First-principles data

Ge4 S1 Se3 in Pm was studied in r²SCAN+rVV10, where its conventional cell volume equals 184.2 Å³ and its number of formula units Z equals 1. Within PET-MAD-S 1.6 (machine-learned potential), Ag8 Au2 Bi3 Sb1 Sn2 in Fmm2 is found to have a conventional cell volume of 1381 Å³ and a number of formula units Z of 4. Ag1 Fe2 Pd1 in Pmma was studied in r2SCAN, where its cell volume equals 336.0 Å³ and its number of formula units Z equals 6. Within LDA, Hg1 Mg5 S3 Se3 in P3m1 is found to have a volume of the conventional unit cell (12 atoms) of 288.1 Å³. Within PET-MAD-S 1.6 (machine-learned potential), NiAs-type aluminum arsenide is found to have a volume of the unit cell (4 atoms) of 72.86 Å³. WC-type niobium nitride was studied in PBE, where its cell volume V (Z = 1) equals 21.86 Å³. Al1 Sb1 Te1 Zn1 in Cm was studied in r2SCAN, where its volume of the unit cell equals 465.1 Å³, its number of atoms in the cell equals 16 and its volume per atom equals 29.07 Å³. Au1 H2 Li1 in R3̄m was studied in r²SCAN50, where its conventional cell volume (hexagonal axes) equals 131.0 Å³ and its number of atoms in the cell equals 12. Ni1 Ti3 in Pm3̄n was studied in OFR2, where its unit cell volume (Z = 2) equals 117.2 Å³. elpasolite-type Cs₂KAgF₆ was studied in PBEsol, where its unit cell volume equals 770.0 Å³, its number of formula units Z equals 4 and its volume per atom equals 19.25 Å³. Bi1 P3 Rh4 S4 in R3 was studied in PBEsol, where its unit cell volume (hexagonal axes, 36 atoms) equals 573.1 Å³ and its volume per atom equals 15.92 Å³. ordered KMg₀.₅Cd₀.₅As in P4̄m2 was studied in PET-OMAD-S (machine-learned potential), where its conventional cell volume equals 158.7 Å³ and its number of atoms in the cell equals 6.